DFT results

Within r2SCAN, Ca₂EuNbO₆ (space group No. 146) is found to have a modulus of rigidity (G) of 57 GPa and a Young's modulus (Y) of 148 GPa.